beta-Zn2P2O7 | r2SCAN+rVV10 | magnetization M: 0.00 μB/atom
K3BaSbTe (Pmmn) | r2SCAN+rVV10 | magnetization M: 0.00 μB/atom
KSiClO3 (R3m) | r2SCAN+rVV10 | magnetization M: 0.00 μB/atom
As2Te (P-3m1) | r2SCAN+rVV10 | magnetization M: 0.00 μB/atom
NaAgSe (P4/nmm) | r2SCAN meta-GGA | magnetization M: 0.00 μB/atom
InCdPd2 (Fm-3m) | r2SCAN meta-GGA | magnetization M: 0.00 μB/atom
SrN6 (Fddd) | r2SCAN meta-GGA | magnetization M: 0.00 μB/atom
Rh2Fe (I4/mmm) | r2SCAN meta-GGA | magnetization M: 1.84 μB/atom
ordered AgIn0.5Ga0.5Te2 (I-4) | HSE06 hybrid DFT | magnetization M: 0.00 μB/atom
TiMn2Br7 (Cm) | r2SCAN meta-GGA (remark: the magnetic order is undecided) | magnetization M: 0.00 μB/atom
CoB2N2 (P3m1) | r2SCAN meta-GGA (remark: the magnetic order is undecided) | magnetization M: 0.37 μB/atom
Ti2BiKO6 (I4mm) | r2SCAN meta-GGA | magnetization M: 0.00 μB/atom